{"compound": "trigonal SnBiSbO6", "space_group": "P312", "method": "DFT-r2SCAN", "5p orbital population per Sn atom (occupied states)": 0.9, "mean energy of the filled tin 5p states measured from the valence band edge [eV]": -4.35, "5s orbital population per Sb atom (occupied states)": 0.7, "mean energy of the filled antimony 5s states measured from the valence band edge [eV]": -8.36, "5p orbital population per Sb atom (occupied states)": 1.1, "mean energy of the filled antimony 5p states measured from the valence band edge [eV]": -4.99}
{"compound": "(110)-oriented beta-B2O3 surface", "space_group": "Cmc2_1", "system": "BO-terminated, with O beneath", "method": "DFT-r2SCAN", "onset of empty surface states below the bulk CB edge [eV]": 1.90, "mean tensile surface stress (τ11 + τ22)/2 [N/m]": -1.4}
{"compound": "orthorhombic CH3Br", "space_group": "Cmc2_1", "method": "r2SCAN with spin–orbit coupling", "spin-orbit-induced spin splitting in the valence band [meV]": 59, "CB spin splitting [meV]": 27}
{"compound": "rhombohedral BiAsSe3", "space_group": "R3m", "method": "HSE06 with spin–orbit coupling", "electrical conductivity per relaxation time σ/τ of the undoped material at 300 K [×10¹⁸ per Ω m s]": 0.00016, "electrical conductivity per relaxation time σ/τ of the undoped material at 600 K [×10¹⁸ per Ω m s]": 0.046, "electrical conductivity per relaxation time σ/τ of the undoped material at 900 K [×10¹⁸ per Ω m s]": 0.41}
{"compound": "trigonal Cu3Ca2", "space_group": "P-3m1", "method": "MS1", "mean atomic volume [Å³ per atom]": 23.8}
{"compound": "orthorhombic Cu2GeTe3", "space_group": "Imm2", "system": "[001] axis strained uniaxially by +1%", "method": "revTPSS", "electronic DOS in a window of about ±0.2 eV centered on the Fermi energy [states/eV per atom]": 0.168}
{"compound": "orthorhombic Cu5Pt6Fe", "space_group": "Immm", "method": "DFT-r2SCAN", "size of the spin moment per iron atom with spin-orbit interaction included [μB]": 3.49, "size of the spin moment per platinum atom with spin-orbit interaction included [μB]": 0.16, "total spin moment M_spin with spin–orbit coupling (SOC) [μB per formula unit]": 4.59}
{"compound": "AgScS2", "space_group": "P-4m2", "method": "BEEF-vdW", "remark": "without LO-TO splitting", "ω_max(Γ) [cm⁻¹]": 324}
{"compound": "chalcopyrite AlAgSe2", "space_group": "I-42d", "system": "hole carriers", "method": "PBEsol on HSE06 bands with spin–orbit coupling", "remark": "Along at least one direction, the mobility isn't converged", "300 K charge-carrier drift mobility parallel to the a-axis [cm²/Vs]": 32, "300 K charge-carrier drift mobility parallel to the c-axis [cm²/Vs]": 52}
{"compound": "AgInGa4", "space_group": "C2/m", "method": "DFT-r2SCAN", "electric field gradient (EFG) Vzz at silver nuclei [×10²¹ V/m²]": -3.98, "EFG asymmetry parameter η at the Ag site": 0.27, "electric field gradient (EFG) Vzz at indium nuclei [×10²¹ V/m²]": 4.65, "EFG asymmetry parameter η at the In site": 0.51, "magnitude of e²qQ/h at the In site [MHz]": 86.8, "highest In NQR frequency [MHz]": 14.2}
{"compound": "tetragonal ZnAuNi", "space_group": "I4mm", "method": "DFT-r2SCAN", "calculated Eg^SOC [eV]": 0.00}
{"compound": "α-quartz SiO2", "system": "As–N complex (As_Si–N_O)", "method": "PBE0", "(+1/0) charge transition level above the VBM [eV]": 1.98}
{"compound": "tetragonal Cd2Pb3S5", "space_group": "I4/mmm", "method": "r2SCAN+rVV10", "mean atomic volume [Å³ per atom]": 23.9}
{"compound": "tetragonal Al2FeMn", "space_group": "I4/mmm", "method": "DFT-r2SCAN", "11 component of the elastic stiffness tensor in Voigt notation [GPa]": 164, "12 component of the elastic stiffness tensor in Voigt notation [GPa]": 119, "13 component of the elastic stiffness tensor in Voigt notation [GPa]": 87.0, "33 component of the elastic stiffness tensor in Voigt notation [GPa]": 162, "44 component of the elastic stiffness tensor in Voigt notation [GPa]": 112, "66 component of the elastic stiffness tensor in Voigt notation [GPa]": 140}
{"compound": "VHf3S4Te4", "space_group": "P3m1", "system": "+1.2% shear strain between [11-20] and [0001]", "method": "rVV10", "calculated E_gap [eV]": 0.00}
{"compound": "monoclinic PuAl2CeO6", "space_group": "C2", "method": "r2SCAN+U", "local magnetic moment on Ce [μB]": 0.96, "local magnetic moment on Pu [μB]": 4.52}